## vanadium pentoxide (V2O5) (C2/m, monoclinic), vanadium vacancy defect (Va_V)
r2SCAN+rVV10 with HSE06 band edges results
remark: further charges may be stable
N_unpaired (q = +1): 0.00
N_unpaired (q = -1): 2
N_unpaired (q = -2): 1
N_unpaired (q = -5): 0.00

## InAl3N4 (Cm), interstitial N
r2SCAN with HSE06 band edges results
N_unpaired (q = +2): 1
N_unpaired (q = +1): 2
N_unpaired (q = 0): 1
N_unpaired (q = -1): 0.00

## calcium cyanamide (CaCN2) (R-3m, rhombohedral), P replacing N (P_N)
r2SCAN with HSE06 band edges results
remark: further charges may be stable
N_unpaired (q = +1): 1
N_unpaired (q = 0): 0.00

## Zn2SnSiN4 (Pmn21), Sn vacancy
r2SCAN with HSE06 band edges results
N_unpaired (q = +3): 1
N_unpaired (q = +2): 0.00
N_unpaired (q = 0): 0.00
N_unpaired (q = -1): 3
N_unpaired (q = -2): 2
N_unpaired (q = -3): 1

## IrPTe (Pbca, orthorhombic), C replacing P (C_P)
r2SCAN with HSE06 band edges results
remark: further charges may be stable
N_unpaired (q = 0): 1
N_unpaired (q = -1): 0.00

## ordered AgTe0.5S1.5 (Cc, monoclinic), Nb replacing Te (Nb_Te)
r2SCAN with HSE06 band edges results
N_unpaired (q = +1): 0.00
N_unpaired (q = 0): 1
N_unpaired (q = -1): 0.00

## BaGa2Ge2O8 (P2_1/c, monoclinic), N replacing O (N_O), site 4e at 0.01 0.08 0.3
r2SCAN with HSE06 band edges results
N_unpaired (q = +1): 0.00
N_unpaired (q = 0): 1
N_unpaired (q = -1): 0.00

## YAG (YAG), O self-interstitial (O_i)
r2SCAN with HSE06 band edges results
N_unpaired (q = +1): 1
N_unpaired (q = 0): 0.00
N_unpaired (q = -2): 0.00

## theta-alumina, vanadium replacing Al, site 4i at 0.34 0 0.18
r2SCAN with HSE06 band edges results
remark: further charges may be stable
N_unpaired (q = +2): 0.00
N_unpaired (q = +1): 1
N_unpaired (q = 0): 2
N_unpaired (q = -1): 3

## platinum disulfide (PtS2) (R-3m, rhombohedral), Pt vacancy defect (Vac_Pt)
r2SCAN+rVV10 with HSE06 band edges results
N_unpaired (q = +1): 1
N_unpaired (q = 0): 0.00
N_unpaired (q = -1): 1
N_unpaired (q = -2): 0.00

## CuSbS3 (R-3), Cu vacancy
r2SCAN+rVV10 with HSE06 band edges results
N_unpaired (q = 0): 1
N_unpaired (q = -1): 0.00

## LaMg2NbN4 (Pmn2_1, orthorhombic), O replacing N (O_N), site 4b at 0.22 0.66 0.61
r2SCAN with HSE06 band edges results
remark: further charges may be stable
N_unpaired (q = +1): 0.00
N_unpaired (q = 0): 1

## sulvanite-type copper vanadium selenide, Cu-on-vanadium antisite defect (Cu_V)
r2SCAN with HSE06 band edges results
N_unpaired (q = 0): 2
N_unpaired (q = -1): 3
N_unpaired (q = -2): 2

## AgZn2AlSe4 (I-42m, tetragonal), N replacing Se (N_Se)
r2SCAN with HSE06 band edges results
remark: further charges may be stable
N_unpaired (q = 0): 1
N_unpaired (q = -1): 0.00

## ScAlTeO6 (P-31c, trigonal), Ce replacing Sc (Ce_Sc)
r2SCAN with HSE06 band edges results
N_unpaired (q = +1): 0.00
N_unpaired (q = 0): 1
N_unpaired (q = -1): 0.00
N_unpaired (q = -2): 1

## Cs2PtC2 (P-3m1, trigonal), P replacing C (P_C)
r2SCAN with HSE06 band edges results
N_unpaired (q = +1): 0.00
N_unpaired (q = 0): 1
N_unpaired (q = -1): 0.00

## CsCdBr3 (P63/mmc), Cs on Cd's site
r2SCAN+rVV10 with HSE06 band edges results
remark: further charges may be stable
N_unpaired (q = 0): 1
N_unpaired (q = -1): 0.00

## Bi4V2O11 (P-1), V vacancy
r2SCAN with HSE06 band edges results
N_unpaired (q = +1): 0.00
N_unpaired (q = 0): 1
N_unpaired (q = -1): 2
N_unpaired (q = -2): 1
N_unpaired (q = -3): 0.00
N_unpaired (q = -5): 0.00

## Cu2Al2Te3S (C2, monoclinic), Cu-on-Al antisite defect (Cu_Al)
r2SCAN+rVV10 with HSE06 band edges results
remark: further charges may be stable
N_unpaired (q = 0): 2
N_unpaired (q = -1): 1
N_unpaired (q = -2): 0.00

## Al17O21N3 (P1, triclinic), Al-on-N antisite defect (Al_N), site 1a at 0.48 0.24 0.51
r2SCAN with HSE06 band edges results
N_unpaired (q = +3): 1
N_unpaired (q = 0): 0.00
N_unpaired (q = -1): 1
N_unpaired (q = -2): 0.00

## Lu2WO6 (P2_12_12_1, orthorhombic), Lu vacancy defect (Vac_Lu), site 4a at 0.01 0.1 0.47
r2SCAN with HSE06 band edges results
remark: further charges may be stable
N_unpaired (q = +2): 1
N_unpaired (q = +1): 0.00
N_unpaired (q = -2): 1
N_unpaired (q = -3): 0.00

## In6TeO12 (R-3, rhombohedral), Sb replacing Te (Sb_Te)
r2SCAN with HSE06 band edges results
N_unpaired (q = +1): 0.00
N_unpaired (q = 0): 1
N_unpaired (q = -1): 0.00

## tetragonal lanthanum oxyfluoride, F self-interstitial (F_i)
r2SCAN with HSE06 band edges results
remark: further charges may be stable
N_unpaired (q = 0): 1
N_unpaired (q = -1): 0.00

## β-NaFeO2-type zinc germanium nitride, N-on-Ge antisite defect (N_Ge)
r2SCAN with HSE06 band edges results
N_unpaired (q = +1): 0.00
N_unpaired (q = 0): 1
N_unpaired (q = -1): 0.00